Simulation summary

r²SCAN predicts that LiZn₂GaS₄ (I4̄2m) (at 10 GPa) has a lattice parameter along the a axis of 5.226 Å, a c-axis lattice parameter of 10.20 Å, a ρ of 4.001 g/cc, a mean nearest-neighbour (NN) spacing of 2.235 Å, a minimum first-shell coordination distance d_min of S of 2.224 Å and a longest center-to-vertex distance in the S coordination polyhedron of 2.257 Å.

r²SCAN predicts that CrRu₃ (Pmm2) has a lattice parameter along the a axis of 2.690 Å, a length of lattice vector b of 4.212 Å, a c-axis lattice parameter of 4.615 Å, a ρ of 11.28 g/cc and a mean nearest-neighbour (NN) spacing of 2.600 Å.